r²SCAN run on rhombohedral Ca₄Th₃PuN₈ in R-3m finished: electron effective mass mn* (density of states) = 8.9 m_e, Nc at 300 K = 6.7e+20 cm⁻³, energy separation to the next conduction band of the same spin = 0.08 eV, energy separation to the opposite-spin conduction band minimum = 0.25 eV, mh = 0.77 m_e, valence-band density-of-states effective mass = 0.68 m_e
r2SCAN+rVV10 with HSE06 band edges run on orthorhombic CdZn₄Te₄S in Imm2, point defect Te_S, in the growth that favours it most (remark: Its formation energy is below zero at every Fermi level, so either the crystal takes up this defect in bulk, or a competing phase that would limit it isn't listed) finished: energy of defect formation with the Fermi level at the gap centre = -0.13 eV
r2SCAN with spin–orbit coupling run on hexagonal Sr₅P₃F in P6₃/mcm, mobile electrons (remark: The undoped crystal's own electrons and holes change the coefficient by 10 μV/K or more up to 10¹⁸ per cm³ at 900 K, and the second set's often at heavier doping and lower temperature too. Those values hang on the gap, and on giving electrons and holes the same relaxation time. r2SCAN usually makes a gap too narrow. HSE06 gives these bands a gap of 1.51 eV) finished: thermoelectric power (TEP) at 600 K with doping of 1e+18 per cubic centimetre = -667 μV K⁻¹, thermoelectric power (TEP) at 600 K with doping of 1e+19 per cubic centimetre = -469 μV K⁻¹, thermoelectric power (TEP) at 600 K with doping of 1e+20 per cubic centimetre = -272 μV K⁻¹, thermoelectric power (TEP) at 600 K with doping of 1e+21 per cubic centimetre = -93 μV K⁻¹
GGA-PBEsol run on cubic Dy₄Pt₄BiSb₃ in P-43m (remark: doubtful) finished: density of states within about 0.4 eV of the Fermi energy = 1.997 states/eV per atom
r2SCAN+rVV10 run on orthorhombic C₉H₈OS in P2₁2₁2₁ finished: energy above the convex hull = 310 meV/atom, crystal binding energy relative to isolated atoms = 4.91 eV/atom, volumetric mass density = 1.37 g cm⁻³
AM05 run on Sr3Sc4O9 in No. 146, mercury incorporated on the scandium sublattice (site 2 of 4), 1 out of 8 finished: total spin magnetic moment of the cell = 1 μ_B, max. atomic spin moment ms = 0.134 μ_B
r²SCAN run on monoclinic BaIn₂Si₃O₁₀ in P2₁/m, at 600 K finished: third-order force as a percentage of the second-order force for classical thermal displacements = 19, 4ph percentage of the scattering rate of heat-carrying modes = 13, percentage contribution of tunneling to thermal conductivity = 25
r2SCAN+rVV10 run on orthorhombic YSi(001)/trigonal SrSb₂O₆(10-12) (remark: this method failed a lab check: work of separation) finished: work of interfacial separation = 2.15 J/m^2
r²SCAN run on hexagonal Zr₃Ti₂Ga₃ in P6₃/mcm finished: Zr 4d orbital occupancy per atom = 3.0, mean energy of the filled zirconium 4d states measured from the Fermi level = -1.32 eV, Ti 3d orbital occupancy per atom = 2.8, mean energy of the filled titanium 3d states measured from the Fermi level = -1.13 eV, Ga 4s orbital occupancy per atom = 1.2, mean energy of the filled gallium 4s states measured from the Fermi level = -6.30 eV
r²SCAN run on trigonal MgH₂ (magnesium hydride) in P-31m, temperature: 300 finished: lattice thermal conductivity κL in the c direction at 300 K from the phonon BTE with the r2SCAN functional = 19.77 W/m-K, κL(isotopically pure)/κL(natural) − 1 (r2SCAN, 300 K) = 12.4 %
r2SCAN+rVV10 run on triclinic C₁₂H₂₈N₄O₂P₂ in P-1 finished: stiffness matrix element C11 = 26.8 GPa, stiffness matrix element C12 = 5.8 GPa, stiffness matrix element C13 = 3.5 GPa, stiffness matrix element C22 = 13.8 GPa, stiffness matrix element C23 = 8.8 GPa, stiffness matrix element C33 = 25.1 GPa
r²SCAN run on orthorhombic SrCa₂WN₄ in Pmn2₁ finished: calculated direct band gap = 3.12 eV, calculated Eg (with SOC) = 3.09 eV
r2SCAN with HSE06 band edges run on tetragonal Cu₃Ga₃SiSe₈ in P-4, point defect F_Se, site 4h at 0.25 0.25 0.39 finished: ZPL position for hole capture by a center of charge 0 = 1.24 eV, dFC (hole capture, initial charge state 0) = 0.50 eV, mean phonon energy ħω for hole capture at q = 0 = 14 meV, Huang–Rhys factor (lower bound) for hole capture in the 0 charge state = 35.8, classical NMP hole-capture barrier (initial charge state 0) = 0.28 eV, emission peak energy for radiative hole capture in charge state 0 = 0.75 eV
PBEsol+SOC run on DyCoSi3 in I4mm finished: density of states within about 0.2 eV of the Fermi energy = 1.577 states/eV per atom, max. atomic spin moment ms = 4.527 μ_B, largest absolute orbital contribution to an atom's magnetic moment = 2.877 μ_B
GGA-PBEsol run on monoclinic Pb₅Se₄Te in C2/m finished: Debye temperature from elastic constants = 200.2 K
Stillinger-Weber (force field) run on rhombohedral HgCd₄SSe₄ in R3m finished: shear modulus (VRH average) = 29.89 GPa, modulus of elasticity (Hill average) = 75.85 GPa, C11 = 97.53 GPa, C12 = 34.63 GPa, C13 = 31.61 GPa, C33 = 100.9 GPa
r²SCAN run on cubic NaBa₄B₃N₆ in Im-3m finished: magnetization M = 0.00 μ_B/atom
r²SCAN run on orthorhombic Na₃Pm₂(BO₃)₃ in Amm2 (remark: 4f levels left out) finished: energy above the convex hull = 0.0 meV/atom, volumetric mass density = 4.45 g cm⁻³
r²SCAN run on monoclinic Sr₂AuRhO₆ in C2/m finished: stiffness matrix element C11 = 142 GPa, stiffness matrix element C12 = 65.1 GPa, stiffness matrix element C13 = 67.2 GPa, stiffness matrix element C22 = 197 GPa, stiffness matrix element C23 = 121 GPa, stiffness matrix element C33 = 265 GPa
r2SCAN+rVV10 run on Bi6SiTe10 in R-3m finished: stiffness matrix element C11 = 73.7 GPa, stiffness matrix element C12 = 17.8 GPa, stiffness matrix element C13 = 18.9 GPa, stiffness matrix element C33 = 35.2 GPa, stiffness matrix element C44 = 21.1 GPa, stiffness matrix element C14 = -10.6 GPa
r2SCAN+rVV10 run on rhombohedral Sr₃US₆ in R-3c, at 600 K finished: third-order force as a percentage of the second-order force for classical thermal displacements = 24, 4ph percentage of the scattering rate of heat-carrying modes = 11, percentage contribution of tunneling to thermal conductivity = 28
r²SCAN run on tetragonal MoPd₅Au₄ in P4/mmm finished: R at λ = 450 nm = 57 %, R at λ = 550 nm = 60 %, R at λ = 633 nm = 65 %, R at λ = 650 nm = 65 %
GGA-PBEsol run on defect chalcopyrite mercury gallium selenide finished: ΔHf = -0.49 eV/atom
GGA-PBEsol run on orthorhombic ZrTiTa₂Mo₆ in Amm2, -0.5% biaxial strain in the (001) plane finished: calculated energy band gap = 0.00 eV